Calculations on CeRu2Si2 [I4/mmm, tetragonal] with r2SCAN yield a reflectance (450 nm) of 45 %, a reflectance (550 nm) of 52 %, a reflectance (633 nm) of 48 % and a reflectance (650 nm) of 48 %.

With r2SCAN, we obtain for Ga2InRh3 [P4/mmm, tetragonal] a reflectance (450 nm) of 47 %, a reflectance (550 nm) of 48 %, a reflectance (633 nm) of 49 % and a reflectance (650 nm) of 50 %.

Calculations on BaGa2InSn [Imm2, orthorhombic] with r2SCAN yield a reflectance (450 nm) of 64 %, a reflectance (550 nm) of 60 %, a reflectance (633 nm) of 59 % and a reflectance (650 nm) of 59 %.

With r2SCAN, we obtain for Ni4CdP3 [Imm2] a reflectance (450 nm) of 49 %, a reflectance (550 nm) of 54 %, a reflectance (633 nm) of 55 % and a reflectance (650 nm) of 56 %.

Calculations on Al2GaZn2 [C2/m, monoclinic] with r2SCAN yield a reflectance (450 nm) of 88 %, a reflectance (550 nm) of 88 %, a reflectance (633 nm) of 87 % and a reflectance (650 nm) of 87 %.

With r2SCAN, we obtain for La2Mg4RhPt [Amm2] a reflectance (450 nm) of 55 %, a reflectance (550 nm) of 58 %, a reflectance (633 nm) of 55 % and a reflectance (650 nm) of 54 %.

With r2SCAN, we obtain for AgYZn10 [Pmmm, orthorhombic] a reflectance (450 nm) of 65 %, a reflectance (550 nm) of 63 %, a reflectance (633 nm) of 60 % and a reflectance (650 nm) of 59 %.

Calculations on Au3In4MgSr2 [P-4m2, tetragonal] with r2SCAN yield a reflectance (450 nm) of 49 %, a reflectance (550 nm) of 58 %, a reflectance (633 nm) of 65 % and a reflectance (650 nm) of 64 %.